Calculated properties

trigonal Al2 As3 In1 (P3m1) by DFT (PBE) => unit cell volume 153.8 Å³, number of atoms in the cell 6